Computed values

Calculations on ordered Si₀.₅Ge₁.₅N₂O in P1 with LDA (remark: doubtful: it includes the strain energy of another functional's geometry) yield a mixing enthalpy with respect to Cc Ge₂N₂O and Cc Si₂N₂O of -5.003 meV per atom.